Computed values

We ran r2SCAN+U on Ca₄CoO₅ [R3̄m] and found that its unit-cell volume (hexagonal axes, Z = 6) is 768.6 Å³. When SrMgTi₂O₆ [Fm3̄m] is calculated with PBEsol, the conventional cell volume (40 atoms) is 458.4 Å³. When PbAl₂ZrO₆ [R32] is calculated with SevenNet-l3i5 (machine-learned potential), the unit cell volume (hexagonal axes) is 321.3 Å³ and the number of atoms in the cell is 30. We ran PBEsol on BaSrAl₄O₈ [P3̄1m] and found that its volume of the unit cell is 188.9 Å³ and its number of formula units Z is 1. When V3Si [Fm-3m] is calculated with PBE, the unit cell volume is 207.7 Å³ and the number of atoms in the cell is 16. We ran PBEsol on BaMg2Sn2 [P4/nmm] and found that its cell volume V is 571.9 Å³, its number of atoms in the cell is 20 and its volume per atom is 28.60 Å³. When VPtAl [P63/mmc] is calculated with PBEsol, the unit-cell volume is 84.57 Å³, the number of formula units Z is 2 and the volume per atom is 14.10 Å³. When TlGaO₂ [R32] is calculated with r2SCAN+rVV10, the unit-cell volume (hexagonal axes, Z = 6) is 367.9 Å³. When CuInSiTe₄ [I4̄] is calculated with MACE-MPA-0 (machine-learned potential), the cell volume V (Z = 2) is 451.7 Å³. We ran r2SCAN+rVV10 on CaGaAlS₄ [Cmcm] and found that its unit-cell volume is 630.2 Å³, its number of atoms in the cell is 28 and its volume per atom is 22.51 Å³. When CrB-type MoB is calculated with LDA, the conventional cell volume is 80.32 Å³ and the number of atoms in the cell is 8. When MgAgI₃ [R3̄] is calculated with r2SCAN+D3(BJ), the conventional cell volume (hexagonal axes) is 999.2 Å³ and the number of atoms in the cell is 30. When HAlSeO₅ [C2/c] is calculated with PBEsol, the volume of the conventional unit cell (32 atoms) is 336.8 Å³. We ran r2SCAN on Sr₆N₃ICl₂ [P3̄m1] and found that its volume of the unit cell is 292.2 Å³ and its number of atoms in the cell is 12. We ran PBEsol on TaZrV₂Si₄ [Pmm2] and found that its cell volume V is 118.3 Å³ and its number of formula units Z is 1. We ran r2SCAN+U on α′-NaV₂O₅ and found that its unit cell volume (16 atoms) is 194.7 Å³ and its volume per atom is 12.17 Å³.